Calculated properties

Crystal, Space group, System, Theory, Result, lab value
cubic perovskite KTaO₃, -, -, DFT-PBEsol, computed band gap 2.08 eV, "band gap 3.57 eV (cubic perovskite, electroreflectance)"
MgO, -, P = 1.5 GPa, GW (G₀W₀@PBEsol), computed smallest direct gap 7.297 eV, MgO (Fm-3m) at ambient pressure: band gap 7.6 eV
AgAl, I4₁/amd, -, DFT-PBEsol, "resistivity times mean free path, ρλ (in the basal plane) 8.094 10⁻¹⁶ Ω m²; resistivity times mean free path, ρλ (along c) 9.414 10⁻¹⁶ Ω m²", -
Rb₃Ba₄O, P4/mmm, -, r2SCAN+rVV10, volume 61.2 Å³ per atom, -